When monoclinic TiAu4Zn (space group C2/m, #12) is calculated with r2SCAN, the unit cell volume is 199.7 Å³, the number of atoms in the cell is 12 and the volume per atom is 16.64 Å³.

We ran PBE on hexagonal TaOs3 (space group P63/mmc, #194) and found that its volume of the unit cell (Z = 2) is 121.4 Å³ and its volume per atom is 15.17 Å³.

We ran PET-OMAD-S (machine-learned potential) on rhombohedral CdGeN2 (space group R-3m, #166) and found that its unit cell volume (hexagonal axes, Z = 3) is 191.7 Å³.

We ran PBEsol on orthorhombic HfTiC (space group Fmmm, #69) and found that its volume of the unit cell (24 atoms) is 307.5 Å³ and its volume per atom is 12.81 Å³.

We ran r2SCAN on cubic BaPt4Mg (space group F-43m, #216) and found that its conventional cell volume is 464.6 Å³ and its number of formula units Z is 4.

We ran r2SCAN+D4 on orthorhombic Rb4AuBr3 (space group Cmmm, #65) and found that its cell volume V (16 atoms) is 658.5 Å³.

When rhombohedral TiGe3N5 (space group R-3m, #166) is calculated with r2SCAN, the volume of the unit cell (hexagonal axes) is 643.1 Å³ and the number of formula units Z is 6.

When tetragonal PbTiO3 (space group I4/mcm, #140) is calculated with MACE-MPA-0 (machine-learned potential), the unit cell volume (20 atoms) is 251.1 Å³ and the volume per atom is 12.55 Å³.